BaSr2Nb6F20 in P21/m was studied in r²SCAN, where its unit cell volume equals 926.3 Å³, its number of formula units Z equals 2 and its volume per atom equals 15.97 Å³. Within r²SCAN, HfTi6Mn2 in C2/m is found to have a conventional cell volume (18 atoms) of 287.6 Å³. Within HSE06, CsBa2Nb3O10 in P4/mmm is found to have a conventional cell volume of 248.8 Å³ and a number of atoms in the cell of 16. IrNi3Ge2Si2 in Pm was studied in PET-OMat-S (machine-learned potential), where its volume of the conventional unit cell (8 atoms) equals 108.5 Å³ and its volume per atom equals 13.56 Å³. CsCl-type AgLi was studied in WC, where its unit cell volume equals 30.18 Å³, its number of atoms in the cell equals 2 and its volume per atom equals 15.09 Å³. Na2Au3 in Immm was studied in PBE, where its cell volume V equals 231.6 Å³ and its number of atoms in the cell equals 10. Within MACE-MPA-0 (machine-learned potential), MoCo in Pmma is found to have a unit cell volume (Z = 2) of 51.56 Å³. Cu3PSe2S2 in Pmn21 was studied in r²SCAN+rVV10, where its unit cell volume equals 295.2 Å³ and its number of formula units Z equals 2. Within r²SCAN+D3(BJ), Nb2MoWS4Se4 in Pm is found to have a unit cell volume of 240.1 Å³ and a number of formula units Z of 1. Within HSE12s, Zr2Ta3Si4 in P21/c is found to have a unit cell volume of 294.7 Å³ and a number of formula units Z of 2. Within r²SCAN, V2Pd5Au in Pbam is found to have a unit cell volume (Z = 2) of 240.6 Å³. SrZnOTe in R3m was studied in r²SCAN, where its unit cell volume (hexagonal axes, 12 atoms) equals 281.4 Å³. SrNb8O14 in Pbam was studied in r²SCAN, where its conventional cell volume equals 566.3 Å³ and its number of atoms in the cell equals 46. Within PET-MAD-S 1.6 (machine-learned potential), BaPbSe3 in I4/mcm is found to have a unit-cell volume (Z = 4) of 673.9 Å³ and a volume per atom of 33.70 Å³. Sn2GeSiO8 in P2/m was studied in r²SCAN+D3(BJ), where its cell volume equals 122.3 Å³, its number of formula units Z equals 1 and its volume per atom equals 10.19 Å³. CoPtNi6 in Fm-3m was studied in EAM (force field), where its conventional cell volume (Z = 4) equals 356.1 Å³. Within r²SCAN+U, Mg8V15O29(BO3) in P1 is found to have a conventional cell volume of 598.6 Å³, a number of formula units Z of 1 and a volume per atom of 10.69 Å³. Y2CuAu in Fm-3m was studied in HSE06, where its conventional cell volume (Z = 4) equals 357.2 Å³ and its volume per atom equals 22.33 Å³. Within PBE, SrP2O3N2 in Cm is found to have a conventional cell volume of 219.2 Å³ and a number of atoms in the cell of 16. Al2GeSiO7 in Cm was studied in rigid-ion Morse (force field), where its volume of the conventional unit cell equals 226.4 Å³, its number of formula units Z equals 2 and its volume per atom equals 10.29 Å³. titanium(IV) selenide (TiSe2) in P63mc was studied in r²SCAN+D3(BJ), where its cell volume (Z = 2) equals 133.2 Å³. Cd4SSe2Te in Pmm2 was studied in PBEsol, where its unit cell volume equals 229.8 Å³, its number of atoms in the cell equals 8 and its volume per atom equals 28.73 Å³. Within r²SCAN+rVV10, LaNbF7 in P-1 is found to have a unit cell volume (Z = 2) of 227.3 Å³ and a volume per atom of 12.63 Å³. Within r²SCAN, Ba3O(TeO3)2 in P-1 is found to have a cell volume V (24 atoms) of 506.9 Å³ and a volume per atom of 21.12 Å³.